Simulation summary

NaBi₆O₄(AsO₄)₄ [P1̄, No. 2]
functional: DFT-r2SCAN
formation energy per atom: -1.42 eV atom⁻¹

RhPd₂PtSn₂ intermetallic [Pmc2₁, No. 26]
functional: DFT-r2SCAN
formation energy per atom: -0.48 eV atom⁻¹

Au₄Ag₃ intermetallic [I4/mmm, No. 139]
functional: PET-OMat-S (machine-learned potential)
formation energy per atom: -0.05 eV atom⁻¹

MgAl₂Ti₃O₁₀ (magnesium aluminum titanium oxide) [Cm, No. 8]
functional: DFT-r2SCAN
formation energy per atom: -3.26 eV atom⁻¹